Computed values

r2SCAN gives orthorhombic Zn2PtSr3 in Pnma, orthorhombic an elastic shear modulus of 14 GPa and a Young's modulus of 37 GPa.
PET-OMat-S (machine-learned potential) gives Fe2CoPd3 in P2/m an enthalpy of formation of -0.03 eV/atom.
r2SCAN+U predicts that MgV4O4(PO4)4 in P-1 has a Curie temperature of 5.3 K, a magnetic ordering temperature in the mean-field approximation of 7.5 K, a Curie–Weiss temperature of 7.5 K, a width of the magnon spectrum of 6.8 meV, a spin-wave exchange stiffness D of 18 meV Å² and an exchange stiffness constant of 0.04 pJ/m.
r2SCAN gives BaRhPtIn2 in P4/nmm a L* value of 82, a CIELAB a* of 3, a b* value of 11 and a C* value in CIELAB color space of 11.
PET-OMat-S (machine-learned potential) gives trigonal Ga2V3HfC2 in P3m1, trigonal an average volume per atom of 13.1 Å^3/atom.
r2SCAN+U+rVV10 gives monoclinic NiCl6F2 in C2/m, monoclinic a transport spin polarization Pt of -3 %.
r2SCAN+U gives Sr3FeSb2O9 in C2/m a minimum Sb–O interatomic distance of 1.93 angstrom, a minimum Fe–O interatomic distance of 2.00 angstrom and a minimum Sr–O interatomic distance of 2.69 angstrom.
r2SCAN+rVV10 gives monoclinic InTl3K2I6 in C2/m, monoclinic a calculated smallest direct gap of 2.32 eV and a calculated Eg^SOC of 2.13 eV.
r2SCAN predicts that BaSn3O4 in P-62c has a minimum Sn–O interatomic distance of 2.07 angstrom and a minimum Ba–O interatomic distance of 2.84 angstrom.
r2SCAN predicts that orthorhombic CuCaBa in Cmcm, orthorhombic has a zz component of the Ba electric-field-gradient tensor in its principal axis system of -5.06 ×10²¹ V/m², an EFG asymmetry parameter η at the Ba site of 0.01, a magnitude of CQ(Ba) of 28.9 MHz, a highest Ba NQR frequency of 14.4 MHz, a zz component of the Ca electric-field-gradient tensor in its principal axis system of 1.86 ×10²¹ V/m² and an EFG asymmetry parameter η at the Ca site of 0.49.
PET-OMat-S (machine-learned potential) gives monoclinic AlInNSb in P21/m, monoclinic a bulk modulus B of 52 GPa.
r2SCAN predicts that Ge39Te34S27 glass (remark: a learned potential made the glass) has a static relative permittivity εr of 15.590.